DFT results

PBEsol gives Sc2NbVO7 (Cm, monoclinic) (remark: doubtful) a hole effective mass (harmonic mean over directions) of 2.095 mₑ.

HLE17 predicts that In2ZrBr6 (R-3, rhombohedral) (remark: doubtful) has a hole effective mass (harmonic mean over directions) of 1.249 mₑ.

rMS-RPBEl gives InAl3Sb2P2 (P3m1, trigonal) a hole effective mass (harmonic mean over directions) of 0.253 mₑ.

PBEsol predicts that In3P2As (I-4m2, tetragonal) (remark: doubtful: the gap is so narrow that the bands may be inverted) has a hole effective mass (harmonic mean over directions) of 0.052 mₑ.

LDA (VWN) gives LaNiSb (F-43m, cubic) a hole effective mass (harmonic mean over directions) of 0.254 mₑ.

r2SCAN+D3(BJ) gives C6H14N2Te10 (P-1, triclinic) (remark: doubtful) a hole effective mass (harmonic mean over directions) of 1.214 mₑ.

vdW-DF predicts that CdSn4Se5 (I4/m) has a hole effective mass (harmonic mean over directions) of 0.282 mₑ.

LDA predicts that LiZrPtGa (F-43m, cubic) has a hole effective mass (harmonic mean over directions) of 0.611 mₑ.

PBEsol predicts that Li2SnGeSeS3 (Cm, monoclinic) has a hole effective mass (harmonic mean over directions) of 0.589 mₑ, a Voigt–Reuss–Hill shear modulus of 13.91 GPa, a VRH-averaged elastic modulus E of 35.44 GPa, a maximum zone-centre phonon frequency ω_max of the modelled cell of 395.9 cm⁻¹, a VRH Poisson's ratio of 0.274 and an aggregate compressional wave velocity V_P of 3.460 km s⁻¹.

HSE06 gives Mg3HgN2O (P4/mmm, tetragonal) (remark: doubtful) a hole effective mass (harmonic mean over directions) of 1.134 mₑ.

PBEsol predicts that K3Ag3Sb2 (R-3m, rhombohedral) has a hole effective mass (harmonic mean over directions) of 0.520 mₑ, a Voigt–Reuss–Hill shear modulus of 11.11 GPa, a VRH-averaged elastic modulus E of 28.58 GPa, a stiffness matrix element C11 of 40.05 GPa and a stiffness matrix element C12 of 12.94 GPa.

BEEF-vdW predicts that IrBiTe (Pca21, orthorhombic) (remark: doubtful: the gap is so narrow that the bands may be inverted) has a hole effective mass (harmonic mean over directions) of 0.248 mₑ.

PBEsol gives SrAg2Te2 (I4/mmm) a hole effective mass (harmonic mean over directions) of 0.400 mₑ, a Voigt–Reuss–Hill shear modulus of 15.80 GPa, a VRH-averaged elastic modulus E of 42.87 GPa, a stiffness matrix element C11 of 85.52 GPa and a stiffness matrix element C12 of 24.19 GPa.

r2SCAN gives PbSnZn2Te4 (I-4, tetragonal) a hole effective mass (harmonic mean over directions) of 0.628 mₑ.

vdW-DF3-opt2 gives Sc2VPO8 (I-4m2, tetragonal) (P = 3 GPa) a hole effective mass (harmonic mean over directions) of 4.945 mₑ.

LDA gives C18H15NO2 (P21, monoclinic) a hole effective mass (harmonic mean over directions) of 5.130 mₑ.

PBEsol gives Ga2TaNbO8 (Cmmm, orthorhombic) a hole effective mass (harmonic mean over directions) of 1.756 mₑ, a Voigt–Reuss–Hill shear modulus of 99.43 GPa, a VRH-averaged elastic modulus E of 256.5 GPa, a VRH Poisson's ratio of 0.290 and an aggregate compressional wave velocity V_P of 6.991 km s⁻¹.

WC gives K2Li2SSe (P4mm, tetragonal) (remark: doubtful) a hole effective mass (harmonic mean over directions) of 1.032 mₑ.

LDA+U gives K2ZnCl2Br2 (I4/mmm) a hole effective mass (harmonic mean over directions) of 1.434 mₑ.

AM05 predicts that NaAgTe (F-43m) has a hole effective mass (harmonic mean over directions) of 0.188 mₑ, a Voigt–Reuss–Hill shear modulus of 12.00 GPa, a VRH-averaged elastic modulus E of 31.96 GPa, a stiffness matrix element C11 of 46.02 GPa and a stiffness matrix element C12 of 24.44 GPa.

LDA gives Ni2In-type barium fluoride (P = 16 GPa) a hole effective mass (harmonic mean over directions) of 1.763 mₑ.

r2SCAN predicts that thallium lead iodide (Cmcm, orthorhombic) ((001) plane strained biaxially by +3.6%) has a hole effective mass (harmonic mean over directions) of 0.831 mₑ, an elastic strain energy of 9.540 meV/atom and a mean biaxial stress (tension positive) of 0.960 GPa.

rVV10 predicts that a 2D sheet of ThOPo (P4/nmm, tetragonal) (number of layers: 1) has a hole effective mass (harmonic mean over directions) of 0.252 mₑ.

PBEsol gives Mg2HgZnTe3S (Cm, monoclinic) a hole effective mass (harmonic mean over directions) of 0.279 mₑ, a Voigt–Reuss–Hill shear modulus of 15.56 GPa, a VRH-averaged elastic modulus E of 41.78 GPa, a maximum zone-centre phonon frequency ω_max of the modelled cell of 327.5 cm⁻¹, an E_mix (ref. Mg2HgZnS4 and Mg2HgZnTe4, both I-42m) of 16.54 meV/atom and a VRH Poisson's ratio of 0.342.